Calculated properties

orthorhombic MgTiN2 [Pnma]
functional: r2SCAN
incompressibility: 174 GPa

Tb5Ge3B [P63/mcm]
functional: r2SCAN
orbital-resolved DOS at EF for Tb 5d (eV⁻¹ per Tb atom): 0.86
orbital-resolved DOS at EF for Ge 4s (eV⁻¹ per Ge atom): 0.011
orbital-resolved DOS at EF for Ge 4p (eV⁻¹ per Ge atom): 0.44
orbital-resolved DOS at EF for B 2p (eV⁻¹ per B atom): 1.15

monoclinic CuAg12Au5 [C2/m]
functional: r2SCAN
N(EF) including spin-orbit coupling: 0.23 per eV per atom

orthorhombic Na2FeSe2 [Ibam], neutral Na monovacancy (V_Na), supercell size: 30 atoms, reference: pure elements
functional: vdW-DF2
remark: not the ground state; doubtful: it includes the strain energy of another functional's geometry
E_f: 1.99 eV

HgIn2Te3Se [P1]
functional: r2SCAN+rVV10
E_above_hull: 8 meV/atom
crystal binding energy relative to isolated atoms: 2.74 eV/atom
crystallographic density Dx: 6.31 g/cc
spin-orbit-corrected formation energy per atom: -0.422 eV/atom

La3SeS2 [Immm]
functional: r2SCAN+rVV10
absorptive part of the interband relative permittivity at 3 eV: 2.1
absorptive part of the interband relative permittivity at 5 eV: 5.1

triclinic C18H14ClN3 [P-1]
functional: HSE06
calculated bandgap energy: 2.86 eV

SbTe3 [R-3m], element: Te
functional: r2SCAN
average screening-induced shift of the tellurium 3d5/2 level: 0.19 eV

tetragonal Zr2Ni2GaBi(112) [I-42d], Zr termination above Zr and 2 Ni, from the bulk band edges
functional: HSE06
surface ionization energy: 3.63 eV

tetragonal BaMnFeAs2 [I-4m2]
functional: r2SCAN
elastic constant C11: 104 GPa
elastic constant C12: 23.2 GPa
elastic constant C13: 36.2 GPa
elastic constant C33: 84.9 GPa
elastic constant C44: 29.4 GPa
elastic constant C66: 35.3 GPa

hexagonal ScCo2 [P63/mmc]
functional: r2SCAN
absorptive part of the interband relative permittivity at 0.5 eV: 65
absorptive part of the interband relative permittivity at 0.75 eV: 59
absorptive part of the interband relative permittivity at 1 eV: 45
absorptive part of the interband relative permittivity at 1.25 eV: 36
absorptive part of the interband relative permittivity at 1.5 eV: 34
absorptive part of the interband relative permittivity at 2 eV: 27

orthorhombic La2Pd5Pt [Pbam]
functional: r2SCAN
real permittivity ε′ at 633 nm: 24
imaginary part of the dielectric function at 633 nm: 18

cubic TlCu6O8I [Fm-3m]
functional: HSE06
largest sphere-integrated Cu moment magnitude: 0.57 μ_B

orthorhombic AuCuZn2 [Pmmn], (001)-plane biaxial strain: -2.4%
functional: PBEsol
lowest optical-branch frequency at the BZ center (negative for an imaginary mode): 63.32 cm-1

SbClF3 [Pm]
functional: r2SCAN+rVV10
density of states effective mass for electrons: 1.2 m_0
effective density of states at the conduction band edge at 300 K: 3.2e+19 cm⁻³
gap to the next-higher conduction band: 2.23 eV
effective mass (holes): 1.5 m_0
mdh*: 3.2 m_0
effective DOS Nv (T = 300 K): 1.4e+20 cm⁻³

Pb3GeTe4 [Pm-3m]
functional: r2SCAN+rVV10
net magnetization: 0.00 μB/atom

MgVNi2 [P4/mmm]
functional: r2SCAN
bare plasma frequency ωpl: 3.31 eV
RMS Fermi velocity: 2.97 ×10⁵ m/s
interconnect figure of merit ρλ: 16.0 ×10⁻¹⁶ Ω m²
lowest free-carrier plasma energy: 3.17 eV
Drude plasma energy (maximum over directions): 3.56 eV
resistivity–mean free path product along the best axis: 15.7 ×10⁻¹⁶ Ω m²

MnNi2InN [P4/mmm]
functional: r2SCAN
remark: doubtful
heat of formation: -0.23 eV/atom

rhombohedral MgTl2S4 [R-3m]
functional: BEEF-vdW
lowest optical-branch frequency at the BZ center (negative for an imaginary mode): 19.87 cm-1

rhombohedral Cs2Zr(IO3)6 [R-3], Zr 3d5/2
functional: HSE06
EB referred to the valence-band maximum (VBM): 178.72 eV

monoclinic Sc6CS2 [P21/c]
functional: r2SCAN
incompressibility: 82 GPa

trigonal Pb3Zn3S2Se4 [P3m1]
functional: PBEsol
V/N: 27.8 Å3/atom

Ti5Si3 on SiGe(001)
functional: r2SCAN
interface energy E_int: 1.22 J/m2

trigonal Mn4Se3Br2 [P-3m1]
functional: r2SCAN+rVV10
net magnetization: 0.00 μB/atom

alpha-Na2S2 [P-62m]
functional: r2SCAN
distance between nearest sulfur atoms: 2.13 Å
nearest-neighbour Na–S distance: 2.83 Å

Ni2In [Fd-3m]
functional: HSE06
density of electronic states g(E) within roughly 0.2 eV on either side of the Fermi level: 0.587 states/eV per atom

monoclinic Ba3RuO6(110) [C2/m], a half layer of O termination above Ba
functional: r2SCAN
work function: 3.48 eV

cubic Y2O3 [Ia-3], S on O's site
functional: r2SCAN with HSE06 band edges
remark: further charges may be stable
(4+/2+) level relative to the valence band maximum: 0.93 eV
(4+/2+) level's depth below the conduction band minimum: 4.72 eV
(2+/0) level relative to the valence band maximum: 1.67 eV
(2+/0) level's depth below the conduction band minimum: 3.98 eV

Al(110)/CoAsS(100) stack, fit 4
functional: r2SCAN+rVV10 with HSE06 band edges
remark: this method failed a lab check: a barrier's change between two metals on one substrate
φBn: 0.784 eV
φBp: 1.00 eV

monoclinic Ba2GeO4 [P21/c], Ba monovacancy (V_Ba), crystallographic site 4e at (0.32, 0.66, 0.58), synthesis conditions most favoring the defect
functional: r2SCAN with HSE06 band edges
defect formation energy ΔHD,q (q = +1, EF = EV): 3.21 eV
defect formation energy ΔHD,q (q = 0, EF = EV): 3.52 eV
defect formation energy ΔHD,q (q = -1, EF = EV): 4.22 eV
defect formation energy ΔHD,q (q = -2, EF = EV): 5.84 eV

trigonal LiSnSbCl6 [P312]
functional: r2SCAN+rVV10
E_above_hull: 53 meV/atom
crystal binding energy relative to isolated atoms: 3.06 eV/atom
crystallographic density Dx: 3.26 g/cc
spin-orbit-corrected formation energy per atom: -1.306 eV/atom

La5Ru2Ge [I4/mcm]
functional: r2SCAN
abs(CQ) for Ge: 10.4 MHz
max. NQR freq. (Ge): 1.73 MHz